Calculated properties

1. rhombohedral BaSrPdIn (space group R3m, No. 160): r2SCAN+rVV10 net spin moment 0.03 μ_B/atom
2. tetragonal Fe3Co4 (space group I4/mmm, No. 139): r²SCAN net spin moment 2.25 μ_B/atom
3. MgRuO4 (space group P2/c): r²SCAN net spin moment 0.00 μ_B/atom
4. monoclinic ScNb3Mn8 (space group Cm, No. 8): r²SCAN net spin moment 0.00 μ_B/atom
5. monoclinic Tl2BaMoCl8 (space group P2/m, No. 10): r2SCAN+U+rVV10 net spin moment 0.00 μ_B/atom
6. BaVMnP2 (space group I-4m2), -2.25% biaxial strain in the (001) plane: HSE06 (remark: doubtful) net spin moment 0.40 μ_B/atom
7. LaSmSiO5 (space group C2/m): r²SCAN (remark: 4f moments left out) net spin moment 0.00 μ_B/atom
8. CeAl2PuO6 (space group C2): r2SCAN+U net spin moment 0.60 μ_B/atom
9. MgCu2-type dysprosium dialuminide: r²SCAN (remark: 4f moments left out) net spin moment 0.00 μ_B/atom [experiment: saturation moment per atom = 3.21 μB (C15)]
10. monoclinic In4(P2S6)3 (space group P21/c, No. 14): r2SCAN+rVV10 net spin moment 0.00 μ_B/atom
11. GdFe2 (space group Fd-3m): PBEsol net spin moment 1.37 μ_B/atom [experiment: saturation moment per atom = 1.12 μB (C15)]
12. monoclinic MnGaICl4 (space group C2/m, No. 12): r2SCAN+U+rVV10 net spin moment 0.00 μ_B/atom
13. Co4Ni5In (space group P4/mmm): HSE06 (remark: doubtful: the cell isn't fully relaxed) net spin moment 1.23 μ_B/atom
14. tetragonal Ta2NbCr (space group P4/mmm, No. 123): r²SCAN net spin moment 0.00 μ_B/atom
15. Rb3LiCo2F9 (space group P-1): r2SCAN+U net spin moment 0.00 μ_B/atom
16. tetragonal Sc4Mg3Ag (space group P4/mmm, No. 123): r²SCAN net spin moment 0.00 μ_B/atom